{"formula": "LuTlO2", "sg": "R-3m", "xc": "PET-MAD-S 1.6+D3(BJ) (machine-learned potential)", "unit cell volume (hexagonal axes) [Å³]": 191.6, "number of atoms in the cell": 12}
{"formula": "Co7Pt3Fe2", "sg": "C2/m", "xc": "r2SCAN+rVV10", "unit cell volume [Å³]": 293.4, "number of formula units Z": 2, "volume per atom [Å³]": 12.22}
{"formula": "dicobalt carbide", "sg": "Pnnm", "xc": "r2SCAN+rVV10", "unit cell volume [Å³]": 52.84, "number of formula units Z": 2}
{"formula": "indium tantalate", "sg": "Cmcm", "xc": "HSE06", "unit cell volume (Z = 4) [Å³]": 358.9}
{"formula": "BiAuS2", "sg": "P3m1", "xc": "PBEsol", "unit cell volume [Å³]": 104.0, "number of atoms in the cell": 4}
{"formula": "MoTiC", "sg": "P3m1", "xc": "r2SCAN", "unit cell volume [Å³]": 37.64, "number of atoms in the cell": 3}
{"formula": "Cu2Ru2YC", "sg": "P4/mmm", "xc": "optPBE-vdW", "unit cell volume [Å³]": 89.01, "number of atoms in the cell": 6}
{"formula": "LuTaO4", "sg": "I-4m2", "xc": "LDA", "unit cell volume [Å³]": 164.2, "number of atoms in the cell": 12}
{"formula": "CaSe", "sg": "P63/mmc", "xc": "r2SCAN", "unit cell volume [Å³]": 105.9, "number of formula units Z": 2}
{"formula": "K4NaMn3Br12", "sg": "Im-3m", "xc": "r2SCAN+U+rVV10", "unit cell volume [Å³]": 1202, "number of formula units Z": 2}
{"formula": "Th2NaS6", "sg": "Pmm2", "xc": "r2SCAN+rVV10", "unit cell volume (9 atoms) [Å³]": 228.2, "volume per atom [Å³]": 25.36}
{"formula": "TaSe3", "sg": "P21/m", "xc": "r2SCAN+rVV10", "unit cell volume [Å³]": 349.6, "number of formula units Z": 4}
{"formula": "1T-tin diselenide", "sg": "P-3m1", "xc": "LDA", "unit cell volume (3 atoms) [Å³]": 73.68}
{"formula": "Ba2MgO3", "sg": "P-3m1", "xc": "PBEsol", "unit cell volume [Å³]": 100.7, "number of atoms in the cell": 6}
{"formula": "Zn2Au2CaSr", "sg": "P-3m1", "xc": "PET-MAD-S 1.6 (machine-learned potential)", "unit cell volume [Å³]": 141.8, "number of atoms in the cell": 6, "volume per atom [Å³]": 23.64}
{"formula": "Ca2RhCu", "sg": "Amm2", "xc": "r2SCAN", "unit cell volume (Z = 2) [Å³]": 182.2}
{"formula": "TaMnBa2O6", "sg": "I4/mmm", "xc": "r2SCAN+U", "unit cell volume [Å³]": 269.4, "number of atoms in the cell": 20}
{"formula": "K2NaMgBr5", "sg": "Cmc21", "xc": "r2SCAN+rVV10", "unit cell volume (Z = 4) [Å³]": 1068}
{"formula": "Ti2N2O", "sg": "Cmc2_1", "xc": "PET-OMAD-S (machine-learned potential)", "unit cell volume [Å³]": 324.7, "number of formula units Z": 4}
{"formula": "hcp copper", "xc": "revPBE", "unit cell volume [Å³]": 24.71, "number of atoms in the cell": 2}
{"formula": "chalcopyrite ZnGeSb2", "sg": "I-42d", "xc": "r2SCAN", "unit cell volume [Å³]": 455.4, "number of atoms in the cell": 16}
{"formula": "Ac2O3", "sg": "P-3m1", "xc": "PBEsol", "unit cell volume [Å³]": 89.05, "number of formula units Z": 1, "volume per atom [Å³]": 17.81}
{"formula": "Ta3Sb4", "sg": "C2/m", "xc": "r2SCAN+rVV10", "unit cell volume [Å³]": 314.6, "number of atoms in the cell": 14}
{"formula": "B6AsSb5", "sg": "P3m1", "xc": "PET-OMat-S (machine-learned potential)", "unit cell volume (12 atoms) [Å³]": 211.7, "volume per atom [Å³]": 17.64}